Simulation summary

| crystal | space group | system | method | remark | result |
|---|---|---|---|---|---|
| Bi1 Cs1 Na2 | Fm$\bar{3}$m | - | r²SCAN | - | lowest zone-center optical phonon frequency (negative if imaginary) 55.97 1/cm |
| Co2 Ir1 Si3 | P4/mmm | - | DFT-LDA | - | lowest zone-center optical phonon frequency (negative if imaginary) 84.94 1/cm |
| H6 Ir1 Li1 Sr1 | F$\bar{4}$3m | - | DFT-LDA | - | lowest zone-center optical phonon frequency (negative if imaginary) 136.9 1/cm |
| PN2F5 | Immm | - | rVV10 | - | lowest zone-center optical phonon frequency (negative if imaginary) -412.2 1/cm |
| MgMnPd4Au2N2 | I4/mmm | - | GGA-PBEsol | not the ground state | lowest zone-center optical phonon frequency (negative if imaginary) 62.64 1/cm |
| MgZn4S3Te2 | I-4m2 | - | PET-OMat-S (machine-learned potential) | - | lowest zone-center optical phonon frequency (negative if imaginary) 28.87 1/cm; isotropic average of the lattice thermal conductivity tensor at 300 K 5.398 W m⁻¹ K⁻¹; lattice thermal conductivity perpendicular to the c axis at 300 K 6.722 W m⁻¹ K⁻¹; average κ$_{L}$ at 300 K (isotopically pure) 5.515 W m⁻¹ K⁻¹ |
| δ′-Ti2N | I41/amd | +2% biaxial strain in the (001) plane | GFN1-xTB (tight binding) | - | lowest zone-center optical phonon frequency (negative if imaginary) 182.7 1/cm |
| Al3 Ga1 In1 N5 | R3m | - | GGA-PBEsol | - | lowest zone-center optical phonon frequency (negative if imaginary) 72.49 1/cm |
| Mg2Cd2SeTe3 | Amm2 | - | r²SCAN | - | lowest zone-center optical phonon frequency (negative if imaginary) 30.84 1/cm; mean clamped-ion dielectric constant 5.896; directionally averaged long-wavelength refractive index 2.428 |
| Hf1 O4 Sn1 | I4$_{1}$/amd | - | GGA-PBEsol | - | lowest zone-center optical phonon frequency (negative if imaginary) 51.55 1/cm |
| Ba2CN2H2 | P-3m1 | - | GGA-PBEsol | - | lowest zone-center optical phonon frequency (negative if imaginary) 45.57 1/cm; mean clamped-ion dielectric constant 3.577; directionally averaged long-wavelength refractive index 1.891; birefringence (n$_{e}$ − n$_{o}$) 0.279 |
| Au1 Pt1 | P$\bar{6}$m2 | - | PET-OMat-S (machine-learned potential) | - | lowest zone-center optical phonon frequency (negative if imaginary) 107.1 1/cm |
| Al3 P1 Sb2 | P3m1 | at the lattice parameters of Ga$_{3}$PSb$_{2}$ | r²SCAN | - | lowest zone-center optical phonon frequency (negative if imaginary) 35.88 1/cm |
| CrB-type MoB | - | biaxially strained by +1.6% in the (001) plane | HSE | - | lowest zone-center optical phonon frequency (negative if imaginary) 176.6 1/cm |
| Au1 Na3 O1 | Pm$\bar{3}$m | - | GGA-PBEsol | - | lowest zone-center optical phonon frequency (negative if imaginary) 81.43 1/cm; birefringence (n$_{e}$ − n$_{o}$) 0.000 |
| Mn1 Ni7 | Fm$\bar{3}$m | -2.25% (001) biaxial strain, out-of-plane dimension fixed | r²SCAN | - | lowest zone-center optical phonon frequency (negative if imaginary) 146.8 1/cm |